Calculated properties

cubic TlBa$_{2}$TaO$_{6}$ in #225 | mBJ | calculated minimum direct gap minus fundamental gap with the modified Becke–Johnson potential: 0.13 eV
hexagonal nickel carbodiimide (NiCN$_{2}$) in #194 | mBJ | calculated minimum direct gap minus fundamental gap with the modified Becke–Johnson potential: 0.21 eV
Rb2LiVO4 in Cmc21 | mBJ | calculated minimum direct gap minus fundamental gap with the modified Becke–Johnson potential: 0.02 eV